compound  space group  system  functional  result
hexagonal close-packed Li  -  -  RPBE  ρλ figure of merit for basal-plane transport 10.17 10⁻¹⁶ Ω m²; ρ0λ along c 9.558 10⁻¹⁶ Ω m²
beta-Sn  -  -  r2SCAN  ρλ figure of merit for basal-plane transport 8.242 10⁻¹⁶ Ω m²; ρ0λ along c 9.375 10⁻¹⁶ Ω m²
Ba2N (barium nitride)  No. 166  +1.2% biaxial strain in the (0001) plane  r2SCAN  ρλ figure of merit for basal-plane transport 28.76 10⁻¹⁶ Ω m²; ρ0λ along c 651.2 10⁻¹⁶ Ω m²; energy difference ΔE with respect to the unstrained lattice 1.860 meV atom⁻¹; average in-plane normal stress (+ tensile, − compressive) 0.761 GPa
In2NAs  R3m  -  r2SCAN  ρλ figure of merit for basal-plane transport 49.84 10⁻¹⁶ Ω m²; ρ0λ along c 112.4 10⁻¹⁶ Ω m²
MoB (molybdenum boride)  No. 187  on the lattice of MoC  r2SCAN  ρλ figure of merit for basal-plane transport 6.092 10⁻¹⁶ Ω m²; ρ0λ along c 3.699 10⁻¹⁶ Ω m²
γ-MoC  P-6m2  -  PBEsol  ρλ figure of merit for basal-plane transport 15.11 10⁻¹⁶ Ω m²; ρ0λ along c 18.43 10⁻¹⁶ Ω m²
NbIr  P4/mmm  -  PBE  ρλ figure of merit for basal-plane transport 5.561 10⁻¹⁶ Ω m²; ρ0λ along c 6.028 10⁻¹⁶ Ω m²
rock salt SnAs  No. 225  -1% uniaxial strain along [001]  PBEsol  ρλ figure of merit for basal-plane transport 9.425 10⁻¹⁶ Ω m²; ρ0λ along c 8.890 10⁻¹⁶ Ω m²; energy difference ΔE with respect to the unstrained lattice 1.272 meV atom⁻¹; uniaxial stress (tension positive) -1.770 GPa
body-centered cubic W  -  -3% biaxial strain in the (001) plane, other dimensions held  PBEsol  ρλ figure of merit for basal-plane transport 6.780 10⁻¹⁶ Ω m²; ρ0λ along c 7.082 10⁻¹⁶ Ω m²; energy difference ΔE with respect to the unstrained lattice 72.53 meV atom⁻¹; average in-plane normal stress (+ tensile, − compressive) -26.76 GPa
Ta2WN3 (tantalum tungsten nitride)  No. 189  -  r2SCAN  ρλ figure of merit for basal-plane transport 15.65 10⁻¹⁶ Ω m²; ρ0λ along c 8.951 10⁻¹⁶ Ω m²; Poisson's ratio νH in the Hill approximation 0.306; longitudinal wave velocity of the polycrystalline aggregate 6.064 km/s; polycrystalline shear wave velocity 3.208 km/s; Debye temperature derived from elastic moduli 477.1 K
AlB2-type TaB2  No. 191  -  r2SCAN  ρλ figure of merit for basal-plane transport 5.826 10⁻¹⁶ Ω m²; ρ0λ along c 5.536 10⁻¹⁶ Ω m²
ω-Ti  -  -1.5% biaxial strain in the (0001) plane  PBEsol  ρλ figure of merit for basal-plane transport 11.49 10⁻¹⁶ Ω m²; ρ0λ along c 13.53 10⁻¹⁶ Ω m²; energy difference ΔE with respect to the unstrained lattice 6.216 meV atom⁻¹; average in-plane normal stress (+ tensile, − compressive) -4.145 GPa